Computed values

According to PBE0, a defect pair of interstitial H and an O self-interstitial in monoclinic zirconium(IV) oxide has a binding energy (positive if they attract) (H_i(+1) + O_i(-2) → H_i–O_i(-1)) of 1.01 eV and a binding energy (positive if they attract) (H_i(-1) + O_i(-2) → H_i–O_i(-3)) of -0.17 eV.
At the r2SCAN level, a defect pair of substitutional B and interstitial F in elemental silicon shows a binding energy (positive if they attract) (B_Si(-1) + F_i(+1) → B_Si–F_i(0)) of 0.63 eV.